SevenNet-l3i5 (machine-learned potential) run on SnSi3C4 (Amm2, no. 38) finished: volume of the conventional unit cell = 189.1 Å³, number of formula units Z = 2
PBEsol run on LaHf2NbN4 (R-3m) finished: volume of the conventional unit cell (hexagonal axes, Z = 3) = 296.9 Å³
r2SCAN run on ZrCu2Si (Cmcm, no. 63) finished: volume of the conventional unit cell (16 atoms) = 232.2 Å³
r²SCAN+rVV10 run on ZrLaN2 (R-3m, no. 166) finished: volume of the conventional unit cell (hexagonal axes) = 174.1 Å³, number of atoms in the cell = 12